We ran r²SCAN+rVV10 shifted to the HSE06 gap on Tl2PbBr2F2 in I4/mmm and found that its photon energy at which the direct absorption coefficient reaches 1 μm⁻¹ is 3.77 eV, its calculated absorption onset energy minus bandgap is 0.36 eV, its photon energy at which the direct absorption coefficient reaches 10 μm⁻¹ is 3.82 eV, its direct contribution to the absorption coefficient at 589 nm is 0.00 per μm and its ideal PCE at 0.5 μm absorber thickness (direct transitions only) is 0.3 %.
We ran r²SCAN+rVV10 shifted to the HSE06 gap on C12H16Br2O2 in P-1, No. 2 and found that its photon energy at which the direct absorption coefficient reaches 1 μm⁻¹ is 4.67 eV, its calculated absorption onset energy minus bandgap is 0.23 eV, its photon energy at which the direct absorption coefficient reaches 10 μm⁻¹ is 4.75 eV, its direct contribution to the absorption coefficient at 589 nm is 0.00 per μm and its ideal PCE at 0.5 μm absorber thickness (direct transitions only) is 0.0 %.
We ran r²SCAN+rVV10 shifted to the HSE06 gap on Ac2NdRb3S6 in C2/m, No. 12 (remark: 4f levels left out) and found that its photon energy at which the direct absorption coefficient reaches 1 μm⁻¹ is 3.72 eV, its calculated absorption onset energy minus bandgap is 0.18 eV, its photon energy at which the direct absorption coefficient reaches 10 μm⁻¹ is 3.88 eV, its direct contribution to the absorption coefficient at 589 nm is 0.00 per μm and its ideal PCE at 0.5 μm absorber thickness (direct transitions only) is 0.5 %.
We ran r²SCAN+rVV10 shifted to the HSE06 gap on C6H2BrF3 in Pc and found that its photon energy at which the direct absorption coefficient reaches 1 μm⁻¹ is 5.29 eV, its calculated absorption onset energy minus bandgap is 0.02 eV, its photon energy at which the direct absorption coefficient reaches 10 μm⁻¹ is 5.31 eV, its direct contribution to the absorption coefficient at 589 nm is 0.00 per μm and its ideal PCE at 0.5 μm absorber thickness (direct transitions only) is 0.0 %.